At the r2SCAN level, SiTa₄Zn [P4/mcc] shows a DOS at E_F of 0.56 per eV per atom.
According to rev-vdW-DF2, LiAg2PCl6 [R3] (-3% biaxial strain in the (0001) plane, other dimensions held) has a calculated smallest direct gap of 2.699 eV.
At the r2SCAN level, the (103) surface of HfWN2 [P4/mmm] (remark: perhaps lowered by a distortion) shows a surface formation energy of 1.11 J m⁻².
According to r2SCAN, In₆LaNi₄ [I4̄2m] has a Drude plasma frequency of 2.20 eV, a root mean square (RMS) electron velocity on the Fermi surface of 3.39 ×10⁵ m/s, a ρλ of 35.4 ×10⁻¹⁶ Ω m², a ħω_p,min of 1.99 eV, an ω_p,max of 2.30 eV and a product of resistivity and electron mean free path along the most favourable axis of 32.3 ×10⁻¹⁶ Ω m².
According to r2SCAN+U, BiGa₃Lu₂Mo₂O₁₂ [I4₁/acd] has a formation energy from the elements of -2.48 eV atom⁻¹.
According to r2SCAN+rVV10, MoSe₂Te₄W₂ [P3m1] has a n(W 5d) per atom summed over filled states of 5.1, a centroid of the occupied W 5d PDOS (E_VBM = 0) of -2.90 eV, a n(Mo 4d) per atom summed over filled states of 5.5, a centroid of the occupied Mo 4d PDOS (E_VBM = 0) of -2.37 eV, a n(Te 5s) per atom summed over filled states of 1.8 and a centroid of the occupied Te 5s PDOS (E_VBM = 0) of -11.39 eV.
According to r2SCAN, Cu₃PtSr₄ [Pmm2] has a ⟨q_Bader⟩(Sr) of 1.26 e, a ⟨q_Bader⟩(Pt) of -1.77 e and a ⟨q_Bader⟩(Cu) of -1.09 e.
According to r2SCAN, CaPd₂Sn [R3̄m] has an ε_2^inter(3 eV) of 5.8 and an ε_2^inter(5 eV) of 6.3.